Computed values

| Formula | Space group | Theory | Isochoric heat capacity (50 K) [J/(mol K)] | Isochoric heat capacity (100 K) [J/(mol K)] | Isochoric heat capacity (200 K) [J/(mol K)] | Isochoric heat capacity (298 K) [J/(mol K)] | Isochoric heat capacity (600 K) [J/(mol K)] | Isochoric heat capacity (1000 K) [J/(mol K)] |
|---|---|---|---|---|---|---|---|---|
| RbAlSe2 | Fddd, no. 70 | r²SCAN+rVV10 | 45.6 | 67.6 | 86.0 | 92.8 | 98.0 | 99.2 |
| CaCuP4O12 | C2/c | r²SCAN | 49 | 117 | 221 | 286 | 382 | 421 |
| GaAlF6 | R-3 | r²SCAN | 16.0 | 59.2 | 122.4 | 154.4 | 185.6 | 194.4 |
| KHg2O2I | P6_222, no. 180 | r²SCAN+rVV10 | 68.4 | 96.6 | 120.0 | 132.0 | 144.6 | 147.6 |
| Ba2OTe | P4/nmm, no. 129 | r²SCAN+rVV10 | 48.4 | 73.2 | 90.0 | 94.8 | 98.4 | 99.2 |
| Y2ZnTiO6 | R3, no. 146 | r²SCAN | 28 | 79 | 157 | 196 | 234 | 243 |
| Ca6Ni5O15 | P21 | r²SCAN+U | 55 | 179 | 385 | 497 | 603 | 632 |
| perovskite TlCoF3 | - | r²SCAN+U | 35.5 | 72.0 | 103.5 | 114.0 | 122.0 | 123.5 |
| trigonal Mg3As2 | - | r²SCAN | 30.5 | 72.5 | 105.5 | 115.5 | 122.5 | 124.0 |
| LuBi2O4Br | P4/mmm, no. 123 | r²SCAN | 53.6 | 97.6 | 147.2 | 170.4 | 191.2 | 196.8 |
| BaRhAsO6 | P312, no. 149 | r²SCAN | 30.6 | 68.4 | 129.6 | 166.5 | 206.1 | 217.8 |
| SrZn2F6 | P-31m | r²SCAN | 45.9 | 105.3 | 172.8 | 197.1 | 216.9 | 221.4 |
| Bi2Fe4O9 | Pbam | r²SCAN+U | 57 | 132 | 240 | 294 | 350 | 364 |
| NaI3O8 | P-4, no. 81 | r²SCAN | 61 | 125 | 197 | 235 | 278 | 290 |
| SrRh2B2 | Fddd, no. 70 | r²SCAN | 21.0 | 52.5 | 86.0 | 102.5 | 118.0 | 122.0 |
| Cu2AuF8 | P-1, no. 2 | r²SCAN+rVV10 | 51 | 114 | 195 | 230 | 262 | 270 |